Computed values

## NaCa2BiO5 [Immm]
PBEsol results
cell volume (18 atoms): 271.9 Å³

## Mg3Zn5O8 [Pm]
SevenNet-0 (machine-learned potential) results
cell volume: 197.4 Å³
number of formula units Z: 1
volume per atom: 12.34 Å³

## Rb4Br3I [Cmmm]
PBEsol results
cell volume (16 atoms): 674.9 Å³

## GeGaInTe4 [I-4m2]
PBEsol results
cell volume: 394.1 Å³
number of atoms in the cell: 14
volume per atom: 28.15 Å³

## Ti4WC5 [R-3m]
r2SCAN results
cell volume (hexagonal axes): 305.3 Å³
number of atoms in the cell: 30

## KGdO2 [P6_3/mmc]
r2SCAN results
cell volume: 133.0 Å³
number of formula units Z: 2

## Sn2SSe [Pmc2_1]
LDA results
cell volume: 194.9 Å³
number of formula units Z: 2
volume per atom: 24.37 Å³

## In3AlP3As [Cm]
LDA results
cell volume (16 atoms): 391.8 Å³

## RbBiP4O12 [C2/c]
r2SCAN results
cell volume: 987.1 Å³
number of atoms in the cell: 72
volume per atom: 13.71 Å³

## CsNaInBi [R3m]
BEEF-vdW results
cell volume (hexagonal axes, 12 atoms): 541.8 Å³
volume per atom: 45.15 Å³

## NiHfN2 [I4_1/amd]
HSE06 results
remark: not the ground state; doubtful
cell volume (16 atoms): 165.6 Å³
volume per atom: 10.35 Å³

## CoO [Cmc2_1]
r2SCAN+U results
cell volume (80 atoms): 950.4 Å³

## cubic GaN
r2SCAN results
cell volume (Z = 4): 90.96 Å³
volume per atom: 11.37 Å³

## Ti6P2O [C2/m]
SevenNet-0 (machine-learned potential) results
cell volume (Z = 2): 252.2 Å³
volume per atom: 14.01 Å³

## WSiC2 [P3m1]
PET-OMAD-S (machine-learned potential) results
cell volume (Z = 1): 46.07 Å³
volume per atom: 11.52 Å³

## 3C-SiC [F-43m]
PBE results
cell volume: 83.63 Å³
number of atoms in the cell: 8
volume per atom: 10.45 Å³

## Sr7Cu16ZnO24 [Cm]
r2SCANh results
cell volume (Z = 2): 1242 Å³
volume per atom: 12.94 Å³

## AgTa2Sb3 [P-4m2]
r2SCAN results
cell volume: 125.0 Å³
number of formula units Z: 1

## Sc6GeS5 [C2/m]
r2SCAN results
cell volume (Z = 2): 438.3 Å³
volume per atom: 18.26 Å³

## Cr3B4 [Immm]
PBE results
cell volume: 111.6 Å³
number of formula units Z: 2
volume per atom: 7.970 Å³

## ZnHg2SSe2 [Cmc2_1]
PBEsol results
cell volume: 608.1 Å³
number of formula units Z: 4
volume per atom: 25.34 Å³

## Au2InAl [R-3m]
r2SCAN results
cell volume (hexagonal axes): 231.4 Å³
number of formula units Z: 3
volume per atom: 19.28 Å³

## hydrophilite (CaCl2)
r2SCAN results
cell volume (6 atoms): 168.6 Å³

## SrHgPb [P3m1]
r2SCAN results
cell volume: 282.6 Å³
number of atoms in the cell: 9
volume per atom: 31.40 Å³